DFT results

Q: What does HISS give for SnInAu2Sb2 [R3m] (remark: doubtful: it relaxed to a cell whose proportions differ from the given one's by over 8%)?
A: The unit-cell volume (hexagonal axes, Z = 3) is 460.4 Å³.

Q: What does r²SCAN give for Ni4CaGeP2 [P4/mmm]?
A: The unit cell volume (Z = 1) is 110.0 Å³.